Simulation summary

cubic Fr2RbPuCl6 in Fm-3m by DFT-HSE06 => computed least direct gap 3.78 eV